Simulation summary

Within r2SCAN, orthorhombic intermetallic Sc2InAl in Cmmm, orthorhombic is found to have an energy above the hull (EAH) of 22 meV atom⁻¹, an atomisation energy per atom of 4.01 eV atom⁻¹, an electronic density of states at the Fermi level N(E_F) of 0.54 per eV per atom, an unrenormalized Sommerfeld coefficient γ_0 of 5.08 mJ/(mol K²) and a mass per unit volume of 4.62 g/cc.

orthorhombic lithium aluminum selenide (LiAlSe2) in Pna21, orthorhombic was studied in r2SCAN, where its Cv (T = 50 K) equals 25.2 J/(mol K), its Cv (T = 100 K) equals 49.2 J/(mol K), its Cv (T = 200 K) equals 77.6 J/(mol K), its Cv (T = 298 K) equals 88.4 J/(mol K), its Cv (T = 600 K) equals 96.8 J/(mol K) and its Cv (T = 1000 K) equals 98.8 J/(mol K).

RuPtAl2 in Fmm2 was studied in PBEsol+DMFT, where its Sommerfeld coefficient γ equals 2.384 mJ/(mol K²).

Within r2SCAN, TaNbSe3 in P21/m is found to have an energy above the hull (EAH) of 24 meV atom⁻¹, an atomisation energy per atom of 5.33 eV atom⁻¹, an electronic density of states at the Fermi level N(E_F) of 0.32 per eV per atom, an unrenormalized Sommerfeld coefficient γ_0 of 3.75 mJ/(mol K²), a mass per unit volume of 8.24 g/cc and a formation energy with SOC of -0.935 eV atom⁻¹.

rhombohedral intermetallic YZr2Zn9 in R-3m, rhombohedral was studied in r2SCAN, where its energy above the hull (EAH) equals 0.0 meV atom⁻¹, its atomisation energy per atom equals 2.76 eV atom⁻¹, its electronic density of states at the Fermi level N(E_F) equals 0.43 per eV per atom, its unrenormalized Sommerfeld coefficient γ_0 equals 12.0 mJ/(mol K²) and its mass per unit volume equals 7.21 g/cc.

Within r2SCAN, Ba3SrAg4 in Pmm2 is found to have an energy above the hull (EAH) of 8 meV atom⁻¹, an atomisation energy per atom of 2.69 eV atom⁻¹, an electronic density of states at the Fermi level N(E_F) of 0.72 per eV per atom, an unrenormalized Sommerfeld coefficient γ_0 of 13.52 mJ/(mol K²) and a mass per unit volume of 5.47 g/cc.

triclinic Na2HPO4·H2O in P-1, triclinic was studied in r2SCAN, where its vibrational entropy S_vib at T = 50 K equals 12 J/(mol K), its vibrational entropy S_vib at T = 100 K equals 48 J/(mol K), its vibrational entropy S_vib at T = 200 K equals 120 J/(mol K), its vibrational entropy S_vib at T = 298 K equals 178 J/(mol K), its vibrational entropy S_vib at T = 600 K equals 310 J/(mol K) and its vibrational entropy S_vib at T = 1000 K equals 426 J/(mol K).

Within r2SCAN, Sc3Pd4Zn4 in Immm is found to have an energy above the hull (EAH) of 101 meV atom⁻¹, an atomisation energy per atom of 3.74 eV atom⁻¹, an electronic density of states at the Fermi level N(E_F) of 0.51 per eV per atom, an unrenormalized Sommerfeld coefficient γ_0 of 13.2 mJ/(mol K²) and a mass per unit volume of 7.22 g/cc.

Cs2CdBr2Cl2 in I4/mmm was studied in r2SCAN+rVV10, where its Cv (T = 50 K) equals 102.9 J/(mol K), its Cv (T = 100 K) equals 146.3 J/(mol K), its Cv (T = 200 K) equals 165.9 J/(mol K), its Cv (T = 298 K) equals 170.8 J/(mol K), its Cv (T = 600 K) equals 173.6 J/(mol K) and its Cv (T = 1000 K) equals 174.3 J/(mol K).

Within PBEsol+DMFT, a slab model of the (110) surface of intermetallic CrMnAl2 (about 10 Å thick, with Ga for the outermost Al) is found to have a Sommerfeld coefficient γ of 12.824 mJ/(mol K²).

orthorhombic intermetallic LaZnAl in Pnma, orthorhombic was studied in r2SCAN, where its energy above the hull (EAH) equals 0.0 meV atom⁻¹, its atomisation energy per atom equals 3.48 eV atom⁻¹, its electronic density of states at the Fermi level N(E_F) equals 0.29 per eV per atom, its unrenormalized Sommerfeld coefficient γ_0 equals 2.07 mJ/(mol K²) and its mass per unit volume equals 5.57 g/cc.

Within PBEsol+DMFT, trigonal zirconium nickel gallium antimonide (Zr2Ni4GaSb) in P-3m1, trigonal is found to have a Sommerfeld coefficient γ of 12.208 mJ/(mol K²).

tetragonal hafnium nitride (Hf2N) in P42/mnm, tetragonal was studied in r2SCAN, harmonic, at constant volume, where its C_V(298 K) from r2SCAN harmonic phonons equals 63.6 J/(mol K).

Co4Si in P-1 was studied in r2SCAN, where its energy above the hull (EAH) equals 73 meV atom⁻¹, its atomisation energy per atom equals 4.83 eV atom⁻¹, its electronic density of states at the Fermi level N(E_F) equals 0.73 per eV per atom, its unrenormalized Sommerfeld coefficient γ_0 equals 8.65 mJ/(mol K²) and its mass per unit volume equals 8.23 g/cc.

Within r2SCAN, monoclinic Ba2Ru2As2N in C2/m, monoclinic is found to have an energy above the hull (EAH) of 18 meV atom⁻¹, an atomisation energy per atom of 4.69 eV atom⁻¹, an electronic density of states at the Fermi level N(E_F) of 0.46 per eV per atom, an unrenormalized Sommerfeld coefficient γ_0 of 7.56 mJ/(mol K²) and a mass per unit volume of 6.95 g/cc.

Within r2SCAN, Sc6Mo7 in R-3m is found to have an energy above the hull (EAH) of 99 meV atom⁻¹, an atomisation energy per atom of 4.79 eV atom⁻¹, an electronic density of states at the Fermi level N(E_F) of 1.14 per eV per atom, an unrenormalized Sommerfeld coefficient γ_0 of 35.1 mJ/(mol K²) and a mass per unit volume of 6.34 g/cc.

Zr2Ni2Rh in P4/mbm was studied in r2SCAN, where its energy above the hull (EAH) equals 67 meV atom⁻¹, its atomisation energy per atom equals 5.77 eV atom⁻¹, its electronic density of states at the Fermi level N(E_F) equals 0.83 per eV per atom, its unrenormalized Sommerfeld coefficient γ_0 equals 9.85 mJ/(mol K²) and its mass per unit volume equals 8.60 g/cc.

Within r2SCAN, cubic zinc iridium sulfide (ZnIr2S4) in Fd-3m, cubic is found to have a Cv (T = 50 K) of 28.0 J/(mol K), a Cv (T = 100 K) of 74.2 J/(mol K), a Cv (T = 200 K) of 130.9 J/(mol K), a Cv (T = 298 K) of 151.9 J/(mol K), a Cv (T = 600 K) of 168.7 J/(mol K) and a Cv (T = 1000 K) of 172.2 J/(mol K).

Within PBEsol+DMFT, 3R-NbS2 in R3m, rhombohedral is found to have a Sommerfeld coefficient γ of 7.380 mJ/(mol K²). Measurements on NbS2 (phase not stated) find a Sommerfeld coefficient of 10.71 mJ/(mol K²).

Within r2SCAN, orthorhombic AlSbO4 in Cmmm, orthorhombic is found to have a Cv (T = 50 K) of 6.0 J/(mol K), a Cv (T = 100 K) of 27.6 J/(mol K), a Cv (T = 200 K) of 72.6 J/(mol K), a Cv (T = 298 K) of 101.4 J/(mol K), a Cv (T = 600 K) of 133.8 J/(mol K) and a Cv (T = 1000 K) of 143.4 J/(mol K).

Within r2SCAN, monoclinic intermetallic HfNb3Mn8 in Cm, monoclinic is found to have an energy above the hull (EAH) of 0.0 meV atom⁻¹, an atomisation energy per atom of 4.38 eV atom⁻¹, an electronic density of states at the Fermi level N(E_F) of 0.77 per eV per atom, an unrenormalized Sommerfeld coefficient γ_0 of 21.6 mJ/(mol K²), a mass per unit volume of 8.29 g/cc and a formation energy with SOC of -0.090 eV atom⁻¹.

Within PBEsol+DMFT, monoclinic rhodium copper oxide (RhCuO3) in C2/m, monoclinic is found to have a Sommerfeld coefficient γ of 16.610 mJ/(mol K²).

hexagonal scandium cobalt gallium germanide (Sc3CoGa3Ge2) in P-62m, hexagonal was studied in PBEsol+DMFT, where its Sommerfeld coefficient γ equals 6.534 mJ/(mol K²).

monoclinic Ti9Ta3Sn3C8As3 in Pm, monoclinic was studied in a learned potential, harmonic, at constant volume, without any electrons' part, on a structure that the potential relaxed and DFT didn't, where its harmonic heat capacity at 298 K by a learned potential equals 510 J/(mol K).